DFT results

With HSE06+D3, we obtain for CAsF5N2OTe2 in P21/c a mean distance from the Te site to its 2 nearest neighbours of 1.977 Å.